First-principles data

PBEsol run on strontium monosilicide (Cmcm) finished: phonon-limited resistivity at 300 K = 38.2 μΩ cm
HSE06 run on Tl2TiO3 (Pnma) finished: theoretical least direct gap = 2.95 eV
r2SCAN run on Th3NbSn5 (P63/mcm) finished: density = 9.54 g/cm³, energy above competing phases = -9 meV/atom, cohesive energy = 5.06 eV/atom, states at Fermi level = 0.43 per eV per atom
r2SCAN+rVV10 run on LiWO3(OH)·H2O (Pc) finished: volume = 10.1 Å³/atom